DFT results

r2SCAN+rVV10 gives molybdenum dioxydifluoride in Cmcm, orthorhombic a total spin moment of 0.00 μB per formula unit.
DFT-r2SCAN predicts that Mg7FeO16 in R-3, rhombohedral (remark: the magnetic order is undecided) has a total spin moment of 4.00 μB per formula unit.